Simulation summary

We ran TM on Hf₃Ge₂ in P4/mbm, tetragonal and found that its electronic DOS in a window of about ±0.4 eV centered on the Fermi energy is 0.653 states/eV per atom.
When Hf₃TiCr₂Si₄ in Amm2, orthorhombic is calculated with r²SCAN, the electronic DOS in a window of about ±0.4 eV centered on the Fermi energy is 0.471 states/eV per atom and the highest zone-center phonon frequency of the computed cell is 486.6 cm^-1.